[r2SCAN with HSE06 band edges] crystalline IrW/a-Al2O3, with 2 O/nm² at the interface (remark: a learned potential made the glass; doubtful): hole barrier height = 3.494 eV
[r2SCAN with dielectric-dependent hybrid r2SCAN band edges] 4H-SiC(0001) covered by a-Al2O3 (remark: a learned potential made the glass; this method failed its lab check): VBO (barrier for holes from 4H-SiC into Al2O3) = 3.12 eV, barrier from the valence band of 4H-SiC to the conduction band of Al2O3 = 4.25 eV
[r2SCAN with HSE06 band edges] Sn3W/a-Al2O3 (remark: a learned potential made the glass; doubtful): hole barrier height = 4.045 eV
[r2SCAN with HSE06 band edges] Zr3Mn/a-HfSiO4 (remark: a learned potential made the glass; doubtful): hole barrier height = 4.976 eV
[r2SCAN with HSE06 band edges] Ir3Ba/a-Al2O3 (remark: a learned potential made the glass; doubtful): hole barrier height = 4.92 eV
[r2SCAN with HSE06 band edges] HfIr/a-HfO2 (remark: a learned potential made the glass; doubtful): hole barrier height = 4.08 eV
[r2SCAN with HSE06 band edges] crystalline copper/a-HfO2, with 4.5 O/nm² at the interface (remark: a learned potential made the glass; doubtful): hole barrier height = 2.368 eV
[r2SCAN with hybrid band edges] gallium nitride covered by a-Hf0.7Al0.3O1.85 (remark: a learned potential made the glass): VBO (barrier for holes from GaN into Hf0.7Al0.3O1.85) = 0.964 eV
[r2SCAN+rVV10 with HSE06 band edges] tetragonal tantalum arsenide (001)/orthorhombic bismuth oxysulfide (021) interface (remark: this method failed a lab check: a barrier's change between two metals on one substrate): hole barrier height = 1.54 eV
[r2SCAN with HSE06 band edges] crystalline scandium/a-Al2O3 (remark: a learned potential made the glass; doubtful): hole barrier height = 4.958 eV
[r2SCAN+rVV10 with HSE06 band edges] oP10-CrB4(100)/orthorhombic bismuth indate (100) interface (remark: this method failed a lab check: a barrier's change between two metals on one substrate): hole barrier height = 2.92 eV
[r2SCAN with HSE06 band edges] Mo3Ru/a-ZrO2 (remark: a learned potential made the glass; doubtful): hole barrier height = 3.80 eV
[r2SCAN with HSE06 band edges] crystalline ScTaN2/a-HfO2 (remark: a learned potential made the glass; doubtful): hole barrier height = 4.472 eV
[r2SCAN with HSE06 band edges] Cd3Zn/a-Al2O3 (remark: a learned potential made the glass; doubtful): hole barrier height = 4.639 eV
[r2SCAN with hybrid band edges] amorphous Si0.7Lu0.3O1.13N0.48 on 4H-SiC (remark: a learned potential made the glass): VBO (barrier for holes from 4H-SiC into Si0.7Lu0.3O1.13N0.48) = 1.30 eV
[r2SCAN with HSE06 band edges] Y3Ru/a-ZrO2 (remark: a learned potential made the glass; doubtful): hole barrier height = 4.391 eV